formula & space group & system & theory & Δn (n$_{e}$ − n$_{o}$) \\
\hline
cubic BeTe & #216 & +0.75% biaxial strain in the (001) plane & PBEsol & -0.017 \\